At the r²SCAN+U level, Tl2CoPdF6 in P4/mmm shows a ΔH_f of -1.95 eV atom⁻¹. According to r²SCAN, NbO2 in P21/c (temperature: 300) has a lattice thermal conductivity along the most conductive direction at 300 K (BTE, r2SCAN) of 11.13 W/m·K, a r2SCAN phonon thermal conductivity κ_ph in the direction of poorest heat conduction at 300 K of 7.93 W/m·K, a ratio of the largest to the smallest principal lattice thermal conductivity at 300 K calculated with r2SCAN of 1.4, a Tr(κ_L)/3 of the isotopically pure material at 300 K (BTE, r2SCAN functional) of 9.18 W/m·K, an average frequency-normalised phonon broadening at 300 K at the r2SCAN level of 1.9 % and a coherence fraction κ_C/(κ_P + κ_C) at 300 K from r2SCAN BTE calculations of 5 %. At the PBEsol level, Cu2Al3 in P-3m1 ((0001) biaxial strain, ε = -2%) shows a basal-plane ρ_e-ph at 300 K of 6.060 uOhm cm, a c-axis ρ_e-ph at 300 K of 7.859 uOhm cm, an electron-phonon coupling strength λ of 0.233 and an electronic mean free path at T = 300 K of 20.91 nm. At the LDA level, SrCu2O2 in I41/amd (compare: mixture) shows a LDA equilibrium volume of 13.70 Å³ per atom and an E_form calculated within the LDA of -1.579 eV atom⁻¹. According to r²SCAN+rVV10 with independent particles and r²SCAN+rVV10's gap, where absorption reaches 1 per μm, Cd2SnSiP4 in I-4 has an absorption onset (α = 1 μm⁻¹) of 1.73 eV. According to r²SCAN, Na2CuTaSe4 in P-42m has a density of 3.48 g cm⁻³, an E_hull (compound itself excluded from the hull) of 38 meV/atom and an atomization energy per atom of 3.97 eV atom⁻¹. According to r²SCAN, TlBiCl6 in C2 has an ε_∞ (r2SCAN) of 3.85. According to PBE, GeAs2Te4 in R-3m has a density of 5.98 g cm⁻³, an E_hull (compound itself excluded from the hull) of 13 meV/atom and an atomization energy per atom of 2.79 eV atom⁻¹. Experimentally, it has a density of 6.26 g/cm³ (trigonal, X-ray density). At the r²SCAN level, Be7SiN6 in Pmn21 shows a magnetization M of 0.00 μB per atom. According to r²SCAN, TlBiF4 in P4/mmm has an ε_∞ (r2SCAN) of 3.25. According to r²SCAN, Ba2Sn2TeS3 in Pc has a density of 4.77 g cm⁻³, an E_hull (compound itself excluded from the hull) of 16 meV/atom and an atomization energy per atom of 4.13 eV atom⁻¹. At the r²SCAN level, Mg2CoRh5B2 in P4/mbm shows a density of 8.50 g cm⁻³, an E_hull (compound itself excluded from the hull) of -48 meV/atom, an atomization energy per atom of 5.29 eV atom⁻¹ and a DOS at E_F of 0.43 per eV per atom. According to SCAN, B1 TiC has an average DOS within approximately ±0.4 eV of the Fermi level of 0.139 states/eV per atom. According to r²SCAN, the point defect O_{C} in Ti2CN in Pmm2 (x_O = 25%) (remark: doubtful) has an average DOS within approximately ±0.4 eV of the Fermi level of 0.620 states/eV per atom. At the HSE06 level, AlPO4 in P21 shows a calculated energy gap of 7.35 eV. Measurements on AlPO4 (phase not stated) find an optical gap of 8.1 eV. At the PBEsol level, Ga2BP3 in P3m1 (remark: doubtful) shows an ε_∞ (isotropic average) of 10.75, an average lattice thermal conductivity at 300 K of 31.01 W/m·K, an in-plane (⊥ c) lattice thermal conductivity at 300 K of 31.51 W/m·K, a lattice thermal conductivity κ_L along c at 300 K of 30.02 W/m·K, an average κ_L at 300 K (isotopically pure) of 32.59 W/m·K and a directionally averaged long-wavelength refractive index of 3.278.